[HSE06] BaRu2O8 [C2/m]: me* (lightest direction) = 1.5 m_e, largest principal electron effective mass = 16 m_e, conduction-band density-of-states effective mass = 3.2 m_e, effective density of states in the conduction band at 300 K = 1.4e+20 per cm³, effective mass (holes) = 3.9 m_e, minimum hole effective mass over all directions = 2.2 m_e